Computed values

Formula, Space group, Functional, Quadrupole resonance frequency of ⁷⁵As [MHz]
AcAsS, No. 99, r2SCAN+D4, 124.1